First-principles data

When cubic Si (111) with a tetragonal ZnCN2 (110) overlayer is calculated with r²SCAN+rVV10, the minimum distance across the interface d_min is 1.84 angstrom.
When cubic ZnAl2O4 (100) with a tetragonal Hg2GeSe4 (001) overlayer is calculated with r²SCAN+rVV10, the minimum distance across the interface d_min is 2.23 angstrom.
We ran r²SCAN+rVV10 on tetragonal ZnSiAs2 (110) with a MAX-phase Ti2AlN (0001) overlayer, lattice match 2 and found that its minimum distance across the interface d_min is 2.43 angstrom and its potential step due to the interface dipole is 0.380 eV.
When hexagonal ZnO (11-20) with a TaN (11-20) [P-6m2] overlayer is calculated with r²SCAN+rVV10, the minimum distance across the interface d_min is 2.01 angstrom and the potential step due to the interface dipole is 0.33 eV.
We ran r²SCAN+rVV10 on cubic CeO2 (111) with a fluorite-type NiSi2 (111) overlayer and found that its minimum distance across the interface d_min is 1.67 angstrom and its potential step due to the interface dipole is 0.24 eV.
We ran r²SCAN+rVV10 on orthorhombic MoO3 (100) with a 1T-PdTe2 (0001) overlayer and found that its minimum distance across the interface d_min is 3.12 angstrom and its potential step due to the interface dipole is -1.77 eV.
When tetragonal Zr3GeO8 (001) with a bcc Mo (100) overlayer is calculated with r²SCAN+rVV10, the minimum distance across the interface d_min is 2.04 angstrom and the potential step due to the interface dipole is -0.61 eV.
We ran r²SCAN+rVV10 on orthorhombic BaCO3 (100) with a hexagonal C (0001) overlayer and found that its minimum distance across the interface d_min is 2.92 angstrom and its potential step due to the interface dipole is -0.432 eV.
We ran r²SCAN+rVV10 on SiO2 (101) [P41212] with a rhombohedral YOF (0001) overlayer and found that its minimum distance across the interface d_min is 1.60 angstrom and its potential step due to the interface dipole is -2.79 eV.
We ran r²SCAN+rVV10 on tetragonal InGaAs2 (001) [zincblende (100)] with a cubic ZnSe (100) overlayer, lattice match 3 and found that its closest atomic contact across the interface is 2.41 angstrom.
We ran r²SCAN+rVV10 on c-BN (110) with a C15 YPt2 (110) overlayer and found that its minimum distance across the interface d_min is 2.08 angstrom and its potential step due to the interface dipole is -0.418 eV.
We ran r²SCAN+rVV10 on orthorhombic AlGaN2 (100) [wurtzite (11-20)] with a cubic TmMg (100) overlayer and found that its minimum distance across the interface d_min is 2.11 angstrom and its potential step due to the interface dipole is -1.54 eV.
We ran r²SCAN+rVV10 on rhombohedral Ga2O3 (0001) with a hexagonal WN (0001) overlayer and found that its minimum distance across the interface d_min is 2.31 angstrom and its potential step due to the interface dipole is 2.05 eV.
We ran r²SCAN+rVV10 on cubic GaN (110) with a rutile RuO2 (100) overlayer and found that its minimum distance across the interface d_min is 1.86 angstrom and its potential step due to the interface dipole is 0.314 eV.
When orthorhombic Sr3GeO (010) with an A15 Cr3Si (100) overlayer is calculated with r²SCAN+rVV10, the minimum distance across the interface d_min is 1.81 angstrom and the potential step due to the interface dipole is 2.22 eV.
We ran r²SCAN+rVV10 on monoclinic Li3TaO4 (010) with a tetragonal TiAl (110) overlayer and found that its minimum distance across the interface d_min is 1.94 angstrom and its potential step due to the interface dipole is 1.58 eV.